compound	space group	system	functional	remark	result	experimental value
Sr2PtO4	Cmmm	-	r2SCAN	-	calculated band gap 1.22 eV	-
Fe3Pt2PdNi6	Pmm2	-	HSE06	-	calculated band gap 0.00 eV	-
Rb2LiMnBr5	Cmc21	-	r²SCAN+U+rVV10 shifted to the HSE06 gap	-	refractive index at long wavelengths 1.74; electronic permittivity 3.03; refractive index at 589 nm 1.77; birefringence at long wavelengths 0.022; birefringence at 589 nm 0.024; Abbe number 34	-
NaBeF3 (sodium trifluoroberyllate)	C2/c	-	r2SCAN	-	r2SCAN gap without the coupling 8.11 eV	-
RuAl (110) coating on Mo2C (111) (ζ-Fe2N type)	-	-	r²SCAN+rVV10	-	work of separation 3.60 J/m²; work of adhesion (at most twice the metal's surface energy) 3.60 J/m²; contact angle 70 degrees; spacing 1.66 Å	-
Al2TiO5 (aluminum titanate)	P-1	temperature: 300	Boltzmann equation in the hybrid HSE06	-	mean lattice thermal conductivity at 300 K by the Boltzmann equation in HSE06 13.13 W/(m K); lattice thermal conductivity in HSE06 at 300 K in the worst direction 12.1 W/(m K); ratio of the best direction's lattice thermal conductivity to the worst's at 300 K by the Boltzmann equation in HSE06 1.17; mean width of the phonons, as a share of their frequency, at 300 K by the Boltzmann equation in HSE06 1.22 %; share of the lattice thermal conductivity that is tunnelling between modes at 300 K by the Boltzmann equation in HSE06 5.30 %	Al2TiO5 (Cmcm): thermal conductivity = 2 W/(m K)
Ti4InBiN2	P-6m2	-	r2SCAN	-	unscreened plasma energy of free electrons 4.17 eV; least unscreened plasma energy over polarisations 2.02 eV; lowest plasmon 14.75 eV; plasmonic quality −ε1/ε2 at 633 nm 0.15; sunlight absorbed by an opaque piece 41 %; daylight through a 10 nm film 25 %	-
orthorhombic YPdAl	-	-	r2SCAN	-	plasma frequency 3.48 eV; rms Fermi velocity 4.52 ×10⁵ m/s; resistivity times mean free path 19.8 ×10⁻¹⁶ Ω m²; lowest plasma frequency 2.77 eV; highest plasma frequency 3.93 eV; resistivity times mean free path along best axis 16.7 ×10⁻¹⁶ Ω m²	-
SiO2 (001) (I-42d)/BaTe (100) (Fm-3m) interface	-	-	r²SCAN+rVV10	-	work of separation 1.68 J/m²; shortest distance across 2.51 Å; interface dipole 2.59 eV	-
AgAlSiS4	I-4	at 600 K	r2SCAN	-	median free path (heat carriers) 30 nm; median speed (heat carriers) 2.3 km/s; median lifetime (heat carriers) 12 ps	-
Na2GeS3	Cmc2_1	(010)-oriented surface	r2SCAN	-	surface energy 0.30 J/m²	-
PrSF (001) (P4/nmm)/CaS (100) (Fm-3m) interface	-	-	r²SCAN+rVV10	-	work of separation 1.19 J/m²; shortest distance across 2.68 Å; interface dipole 1.56 eV	-
Tl2Cu3(SeO3)6	P-1	-	r²SCAN+U	-	energy of formation -0.90 eV per atom	-
ScZr2Pt	Immm	-	r2SCAN	-	states at the Fermi level per eV per atom of its element (Sc 3d) 0.44; states at the Fermi level per eV per atom of its element (Zr 4d) 0.73; states at the Fermi level per eV per atom of its element (Pt 5d) 0.16	-
Sc3PtAuIn3	P-6	-	r2SCAN	-	mean Bader basin volume (Sc) 11.4 Å³; mean Bader basin volume (Pt) 26.6 Å³; mean Bader basin volume (Au) 27.2 Å³; mean Bader basin volume (In) 25.8 Å³	-
R-3m SrSn2As2(0001) on Pmn21 Cu3PSe4(010)	-	-	r²SCAN+rVV10	this method failed a lab check: work of separation	work of separation 0.357 J/m²	-